Simulation summary

crystal	space group	functional	result
Ga3BP4	P-4m2	TM	unit cell volume 141.5 Å³; number of formula units Z 1
monoclinic RbKSe5	Cm, monoclinic	PBEsol	volume of the unit cell (Z = 2) 402.8 Å³; volume per atom 28.77 Å³
monoclinic Sc3InN4	P2/m, monoclinic	PBE	conventional cell volume (16 atoms) 190.8 Å³
orthorhombic TiNbSi2	Cmmm, orthorhombic	PBEsol	cell volume (8 atoms) 119.0 Å³
orthorhombic Ga3AlP3N	Pmm2, orthorhombic	r2SCAN	unit cell volume (8 atoms) 139.9 Å³
Heusler MnCo2Sb	-	OFR2	unit cell volume (16 atoms) 209.7 Å³
tetragonal Zr2NiOsSb2	P-4m2, tetragonal	r2SCAN	unit cell volume (Z = 1) 121.1 Å³
orthorhombic NaSbS2	Fdd2, orthorhombic	HSE06+D3	conventional cell volume 699.8 Å³; number of formula units Z 8
ScThS3	Cmcm	r2SCAN+rVV10	cell volume V 426.2 Å³; number of atoms in the cell 20; volume per atom 21.31 Å³
cubic NbN	Fm-3m, cubic	PBEsol	unit-cell volume (Z = 4) 84.88 Å³
tetragonal In2GaN3	I4/mmm, tetragonal	PBEsol	conventional cell volume 139.0 Å³; number of atoms in the cell 12; volume per atom 11.58 Å³
orthorhombic La2CuC	Immm, orthorhombic	r2SCAN	unit cell volume (8 atoms) 205.0 Å³; volume per atom 25.63 Å³
La3NiCl3	I4132	r2SCAN+rVV10	unit cell volume 1603 Å³; number of formula units Z 8; volume per atom 28.62 Å³
orthorhombic CsSr4YAs4	Pmn21, orthorhombic	r2SCAN	conventional cell volume (Z = 2) 741.2 Å³; volume per atom 37.06 Å³
tetragonal SnWO5	I4mm, tetragonal	r2SCAN	unit-cell volume (Z = 2) 260.8 Å³
triclinic SnPtTe2S2	P-1, triclinic	r2SCAN+rVV10	volume of the conventional unit cell (Z = 2) 302.5 Å³
orthorhombic ZnHg3SSe2Te	Pmm2, orthorhombic	PET-OMAD-S (machine-learned potential)	unit cell volume (8 atoms) 218.4 Å³
α′-Ga2S3	Cc, monoclinic	PBE	unit cell volume 457.2 Å³; number of atoms in the cell 20
trigonal Ir3Zn2Ge	P-3m1, trigonal	r2SCAN	cell volume 81.84 Å³; number of formula units Z 1
monoclinic Cu2Al2SeTe3	C2, monoclinic	PBEsol	unit cell volume 406.9 Å³; number of atoms in the cell 16
monoclinic Ti3SnO8	C2/m, monoclinic	LDA	unit cell volume 253.6 Å³; number of atoms in the cell 24
monoclinic TaNb4C4N	C2/m, monoclinic	r2SCAN	volume of the unit cell (Z = 2) 223.0 Å³
rhombohedral ScBN2	R-3m, rhombohedral	PET-OMat-S (machine-learned potential)	volume of the unit cell (hexagonal axes, Z = 3) 100.7 Å³
CdZnS2	P3m1	PBEsol	cell volume (4 atoms) 87.71 Å³